Computed values

Ag2 Cd1 Ge1 Se1 Te3 in #8, F substituting for Te, site 4b at 0.12 0.23 0.73 by r2SCAN+rVV10 with HSE06 band edges => (+/−) charge transition level above the VBM 0.47 eV, (+/−) charge transition level below the CBM 0.16 eV